According to MACE-MPA-0 (machine-learned potential), vacancy-ordered double perovskite rubidium hexachlorozirconate has a unit cell volume (36 atoms) of 1162 Å³.
At the rev-vdW-DF2 level, PbZnO2 (P4mm) shows a conventional cell volume of 65.46 Å³ and a number of formula units Z of 1.
According to r²SCAN, MgCd3Te4 (Fmm2) has a cell volume of 1115 Å³, a number of formula units Z of 4 and a volume per atom of 34.85 Å³.
At the r²SCAN+rVV10 level, Nb2AlC (R-3m) shows a cell volume V (hexagonal axes) of 176.9 Å³, a number of formula units Z of 3 and a volume per atom of 14.74 Å³.
According to PET-OMat-S (machine-learned potential), CdZnSe$_2$ (P3m1) has a volume of the conventional unit cell of 106.8 Å³ and a number of formula units Z of 1.
According to GGA-PBEsol, Y$_3$Ru$_2$Zn (P4/mmm) has a cell volume (6 atoms) of 119.8 Å³ and a volume per atom of 19.97 Å³.
At the GGA-PBE level, orthorhombic I (Cmce) (remark: it relaxed far from the starting structure) shows a unit cell volume (8 atoms) of 412.2 Å³.
According to GGA-PBEsol, YScAuAg (P4mm) has a unit-cell volume (4 atoms) of 83.35 Å³.
According to r²SCAN, Cu2SmGe2 (I4/mmm) has a unit cell volume of 170.8 Å³ and a number of formula units Z of 2.
According to GGA-PBEsol, rubidium hydrosulfide (RbHS) (Cmcm) has a cell volume V (Z = 4) of 297.5 Å³.
At the HSE06 level, Zr$_4$InAl (P$\bar{6}$m2) shows a unit cell volume of 128.4 Å³ and a number of formula units Z of 1.
According to GGA-PBE, indium monoselenide (InSe) (I4/mcm) has a unit cell volume of 464.8 Å³, a number of atoms in the cell of 16 and a volume per atom of 29.05 Å³.
At the LDA level, LiSrAs (P4/nmm) shows a unit cell volume of 132.3 Å³, a number of atoms in the cell of 6 and a volume per atom of 22.04 Å³.
According to PET-OMat-S (machine-learned potential), vanadium monoselenide (VSe) (P6$_3$/mmc) (remark: not the ground state) has a cell volume (4 atoms) of 71.74 Å³.
At the r²SCAN level, FrLuO$_2$ (P6$_3$/mmc) shows a unit cell volume of 147.6 Å³, a number of formula units Z of 2 and a volume per atom of 18.45 Å³.
According to r²SCANh, zinc-blende ZnSe (F-43m) has a conventional cell volume (8 atoms) of 181.9 Å³.